[r2SCAN+rVV10] AsS₂ (space group C2): calculated nonpolar reference bandgap = 1.19 eV